Computed values

crystal & space group & system & functional & remark & result \\
\hline
Mo$_{5}$VTa$_{4}$ & P4/mmm & - & r2SCAN & - & calculated energy gap 0.0 eV \\
SnAu$_{2}$SrGe & P4/nmm & - & r2SCAN & - & mean atomic volume 23 Å³/atom \\
AlPO4 & I-4 & holes & HSE06 with spin–orbit coupling & The holes are so heavy that they may hop rather than move in bands, which the calculation assumes & Seebeck coefficient (1e+18 cm⁻³ doping, 300 K) 764 uV/K; Seebeck coefficient (1e+19 cm⁻³ doping, 300 K) 566 uV/K; Seebeck coefficient (1e+20 cm⁻³ doping, 300 K) 369 uV/K; Seebeck coefficient (1e+21 cm⁻³ doping, 300 K) 187 uV/K \\
CdRh$_{2}$Th & P4/mmm & - & r2SCAN & - & calculated energy gap 0.0 eV \\
Ir$_{2}$Lu$_{4}$N & Fd$\bar{3}$m & - & r2SCAN & - & theoretical density 14.14 g/cm³; formation energy with respect to competing phases 126 meV/atom; cohesion energy 6.29 eV per atom; electronic DOS g(E$_{F}$) 0.65 per eV per atom \\
glassy Si$_{0.71}$La$_{0.29}$O$_{x}$ & - & - & a learned potential & - & mass per unit volume 3.465 g/cm³; number density n 66.283 atoms/nm³; average cation coordination number 4.839 \\
InMnLaTe$_{3}$ & Cmcm & - & r2SCAN & - & average manganese spin moment with its induced spin polarisation included 4.91 Bohr magnetons \\
Ca$_{2}$Ge (dicalcium germanide) & Pnma & Ca self-interstitial (Ca$_{\mathrm{i}}$) & r²SCAN with HSE06 band edges & further charges may be stable & double donor level (+2/+1) above E$_{v}$ 0.71 eV; double donor level (+2/+1) below E$_{c}$ 0.03 eV; donor level (+1/0) above E$_{v}$ 0.73 eV; donor level (+1/0) below E$_{c}$ 0.01 eV \\
V3FeRh4 & Pmc21 & - & r2SCAN & - & n(V 3d) per atom summed over filled states 3.8; E$_{F}$-referenced center of mass of the occupied V 3d partial DOS -2.44 eV; n(Fe 3d) per atom summed over filled states 6.5; E$_{F}$-referenced center of mass of the occupied Fe 3d partial DOS -3.52 eV; n(Rh 4d) per atom summed over filled states 8.3; E$_{F}$-referenced center of mass of the occupied Rh 4d partial DOS -3.41 eV \\
Zn$_{6}$HfY$_{2}$ & P6/mmm & - & r2SCAN & - & Re ε$_{r}$ at 633 nm wavelength -6.6; imaginary dielectric function ε$_{2}$(633 nm) 13 \\
ordered CdTe$_{0.25}$Se$_{0.75}$ & Pmm2 & In dopant on a Cd site (InCd), site 1a at 0 0 0 & r²SCAN+rVV10 with HSE06 band edges & - & donor level (+1/0) above E$_{v}$ 1.27 eV; donor level (+1/0) below E$_{c}$ 0.01 eV \\
Tl2CuCdCl6 & I4/m & - & r²SCAN+U+rVV10 & - & nearest-neighbour bond length d(Cu–Cl) 2.29 Å; nearest-neighbour bond length d(Cd–Cl) 2.53 Å; nearest-neighbour bond length d(Tl–Cl) 3.26 Å \\
V$_{2}$B$_{3}$(010) deposited on LaYO$_{3}$(100) & - & - & r²SCAN+rVV10 & - & shortest interfacial contact distance 1.97 Å; interface dipole Δ 2.15 eV \\
In$_{2}$Cu & Fddd & - & r2SCAN & - & hyperbolic bandwidth 0.00 eV; mean interband ε″ (800–2500 nm) 66 \\
Hg·NH$_{3}$ & Aem2 & - & r²SCAN+rVV10 & - & density of states at the Fermi level 0.052 per eV per atom \\
Al$_{3}$Mn$_{4}$Zr$_{2}$C$_{3}$ & C2/c & - & r2SCAN & - & partial DOS of Zr 4d states at E$_{F}$ per eV and Zr atom 0.43; partial DOS of Mn 3d states at E$_{F}$ per eV and Mn atom 0.59; partial DOS of Al 3p states at E$_{F}$ per eV and Al atom 0.12; partial DOS of C 2p states at E$_{F}$ per eV and C atom 0.11 \\